Within DFT-r2SCAN, Ca2PdGa3 in Cm is found to have a permittivity at 633 nm (ε1) of -3.8 and a permittivity at 633 nm (ε2) of 20.

Within r²SCAN+SOC, KOH·4H$_{2}$O in P2$_{1}$/c, No. 14 is found to have a valence spin splitting of 0.00 meV, a valence spin splitting coefficient α of 0.00 eV Å, a conduction spin splitting of 0.00 meV and a conduction spin splitting coefficient α of 0.00 eV Å.

InGa$_{3}$AlAs$_{2}$Sb$_{3}$ in Cm, No. 8 (at 3 GPa) was studied in DFT-HSE06, where its longest distance from In to its first shell of neighbours equals 2.753 Å and its change in volume equals -4.596 %.

Within DFT-r2SCAN, Sc$_{4}$BS$_{3}$ in Cmmm, No. 65 is found to have a calculated band gap of 0.00 eV.

V$_{2}$MnCoIr$_{2}$Ga$_{2}$ in P$\bar{4}$m2, No. 115 was studied in DFT-r2SCAN, where its states at Fermi level with spin-orbit coupling equals 0.53 per eV per atom.

Within DFT-r2SCAN, the (100) surface of V6GeP in Pm-3 is found to have a surface energy of 2.54 J/m².

Within TM, InAg2Bi in Pm (at 8 GPa) is found to have a density of states within about 0.2 eV of the Fermi level of 0.326 states/eV per atom and a mean Fermi velocity of 8.764 10⁵ m/s.

Within perturbation theory (r²SCAN), Sc$_{3}$GaO$_{6}$ in R$\bar{3}$, No. 148 is found to have an electronic permittivity, as AMSET was given it of 4.2.

Within DFT-r2SCAN, B11 TiAg in P4/nmm, No. 129 is found to have a permittivity at 633 nm (ε1) of -7.9 and a permittivity at 633 nm (ε2) of 31.

Within DFT-r2SCAN, Ti$_{2}$S$_{3}$ in C2/m, No. 12 is found to have a states at the Fermi level of 0.51 per eV per atom.

Within DFT-r2SCAN, LaWO$_{4}$F in C2/m, No. 12 is found to have an elastic constant (C11) of 98.9 GPa, an elastic constant (C12) of 29.7 GPa, an elastic constant (C13) of 63.6 GPa, an elastic constant (C22) of 136 GPa, an elastic constant (C23) of 25.8 GPa and an elastic constant (C33) of 113 GPa.

CuCo$_{2}$As$_{2}$O$_{8}$ in P$\bar{1}$, No. 2 was studied in DFT-PBEsol (remark: without LO-TO splitting), where its top optical phonon equals 783 cm⁻¹.

Within DFT-PBEsol, Co$_{2}$N in Pnnm, No. 58 ([001]–[100] shear strain: +3.6%) (remark: without LO-TO splitting) is found to have a top optical phonon of 637 cm⁻¹.

HfTaSi2C4 in P3m1 was studied in DFT-HSE06, where its lowest optical phonon at the zone centre (negative if imaginary) equals 57.44 cm⁻¹.

Th2Se5 in Pbcn was studied in DFT-r2SCAN, where its electron density of states mass equals 2.4 m_e, its effective density of conduction states at 300 K equals 9.5e+19 per cm³, its distance to the next conduction band equals 0.00 eV, its hole mass equals 0.21 m_e, its hole density of states mass equals 3.2 m_e and its effective density of valence states at 300 K equals 1.4e+20 per cm³.

Within DFT-r2SCAN, UZnAs$_{2}$ in P4/nmm, No. 129 is found to have a mass that the first step takes up as Mg of 2.7 %.